{"compound": "Mo1 Nb1 S8 W2", "space_group": "P3m1", "method": "r2SCAN+D3(BJ)", "volume of the conventional unit cell (Z = 1) [Å³]": 218.9}